Computed values

Formula; Space group; Method; Result; observed
orthorhombic sodium nickel oxide; Cmcm, orthorhombic; r²SCAN+U; "D_calc 4.77 g/cc; energy relative to the most stable decomposition products 14 meV/atom"; NaNiO2 (monoclinic low-temperature form, C2/m): density 4.72 g/cm³
fct CoPt; -; PBE; "D_calc 15.60 g/cc; energy relative to the most stable decomposition products -9 meV/atom; cohesive energy of the solid 5.36 eV per atom; density of states at the Fermi level 1.03 per eV per atom"; CoPt (phase not stated): density 15.7 g/cm³ (X-ray density)
cubic CsTlF3; Fm-3m, cubic; r2SCAN; "D_calc 5.96 g/cc; energy relative to the most stable decomposition products -2 meV/atom; cohesive energy of the solid 3.52 eV per atom"; -
tetragonal NiPd; P4/nmm, tetragonal; PBEsol; "D_calc 10.87 g/cc; density of states at the Fermi level 1.51 per eV per atom"; -
rhombohedral Si3As4O12; R3, rhombohedral; PBE; "D_calc 1.94 g/cc; energy relative to the most stable decomposition products 38 meV/atom; cohesive energy of the solid 5.23 eV per atom"; -
demicheleite-(I) (bismuth sulfoiodide); -; r²SCAN+rVV10; "D_calc 6.05 g/cc; energy relative to the most stable decomposition products 22 meV/atom; cohesive energy of the solid 2.84 eV per atom"; density 6.75 g/cm³ (paraelectric phase I, X-ray density)
tetragonal rubidium lead trichloride; P4/mbm, tetragonal; r²SCAN+rVV10; "D_calc 3.98 g/cc; energy relative to the most stable decomposition products 47 meV/atom; cohesive energy of the solid 3.35 eV per atom"; -
Ra2SrMoO6; P21; r2SCAN; "D_calc 7.13 g/cc; energy relative to the most stable decomposition products 132 meV/atom; cohesive energy of the solid 5.43 eV per atom"; -
SrNi2Sb2; I4/mmm; r2SCAN; "D_calc 7.00 g/cc; energy relative to the most stable decomposition products 7 meV/atom; cohesive energy of the solid 3.80 eV per atom; density of states at the Fermi level 0.46 per eV per atom"; -
CoFeGaO4; Imma; r²SCAN+U; "D_calc 5.63 g/cc; energy relative to the most stable decomposition products 26 meV/atom"; -
hexagonal ScRu6P4; P-6m2, hexagonal; r2SCAN; "D_calc 8.58 g/cc; energy relative to the most stable decomposition products -5 meV/atom; cohesive energy of the solid 5.82 eV per atom; density of states at the Fermi level 0.38 per eV per atom"; -
monoclinic Mn3As2; P21/m, monoclinic; r²SCAN+rVV10; "D_calc 5.12 g/cc; energy relative to the most stable decomposition products 39 meV/atom; cohesive energy of the solid 3.67 eV per atom"; -
UHfC2; R-3m; r2SCAN; "D_calc 13.11 g/cc; cohesive energy of the solid 7.42 eV per atom; density of states at the Fermi level 0.557 per eV per atom"; -
Cs2MnFeCl6; C2/m; r²SCAN+U; "D_calc 3.58 g/cc; energy relative to the most stable decomposition products 8 meV/atom"; -
monoclinic KEuPO4; P21/m, monoclinic; r²SCAN+rVV10; "D_calc 4.35 g/cc; energy relative to the most stable decomposition products 80 meV/atom; cohesive energy of the solid 5.45 eV per atom"; -
monoclinic Ni3Se2S4; P21/c, monoclinic; r2SCAN; "D_calc 4.63 g/cc; energy relative to the most stable decomposition products 96 meV/atom; cohesive energy of the solid 3.72 eV per atom"; -
La2TeS3; Pma2; r²SCAN+rVV10; "D_calc 5.56 g/cc; energy relative to the most stable decomposition products 78 meV/atom; cohesive energy of the solid 5.40 eV per atom; density of states at the Fermi level 0.08 per eV per atom"; -
triclinic YCu3Al4O12; P-1, triclinic; r2SCAN; "D_calc 5.29 g/cc; energy relative to the most stable decomposition products 78 meV/atom; cohesive energy of the solid 5.54 eV per atom"; -
triclinic molybdenum trichloride; P-1, triclinic; r²SCAN+rVV10; "D_calc 3.71 g/cc; cohesive energy of the solid 3.75 eV per atom"; MoCl3 (monoclinic): density 3.74 g/cm³ (298 K)
tetragonal Na3WO4Cl; P4/nmm, tetragonal; r2SCAN; "D_calc 3.95 g/cc; energy relative to the most stable decomposition products 3 meV/atom; cohesive energy of the solid 4.93 eV per atom"; -
orthorhombic CsCuO; Cmcm, orthorhombic; r2SCAN; "D_calc 4.51 g/cc; energy relative to the most stable decomposition products -59 meV/atom; cohesive energy of the solid 3.54 eV per atom"; -
CuRhF6; P312; r2SCAN; "D_calc 5.31 g/cc; energy relative to the most stable decomposition products 21 meV/atom; cohesive energy of the solid 3.59 eV per atom"; -
rhombohedral yttrium monobromide; R-3m, rhombohedral; r²SCAN+D4; "D_calc 4.53 g/cc; energy relative to the most stable decomposition products 7 meV/atom; density of states at the Fermi level 0.57 per eV per atom"; -
rhombohedral Lu2Co15Zn2; R-3m, rhombohedral; r2SCAN; "D_calc 9.47 g/cc; energy relative to the most stable decomposition products 33 meV/atom; cohesive energy of the solid 4.42 eV per atom; density of states at the Fermi level 0.76 per eV per atom"; -